| formula | space group | functional | result |
|---|---|---|---|
| In3Ga2As5 | C2 | r²SCAN | conventional cell volume (20 atoms) 520.8 Å³ |
| Cs2HgIBr3 | P21/m | HSEsol | volume of the conventional unit cell (14 atoms) 597.5 Å³ |
| CdHg2Zn2Te5 | No. 44 | PBEsol | unit cell volume 634.0 Å³; number of formula units Z 2 |
| Na2TeI6 | No. 148 | rev-vdW-DF2 | unit cell volume (hexagonal axes) 1035 Å³; number of formula units Z 3 |